DFT results

With HSE06+D3(BJ), we obtain for C2N4O4S3 [C2/c] (at 4.5 GPa) (remark: without LO-TO splitting) a highest zone-center phonon of 1650 cm⁻¹.
With r2SCAN, we obtain for intermetallic Ca8Rh2Au3 [Cmmm] a formation energy of -0.53 eV per atom.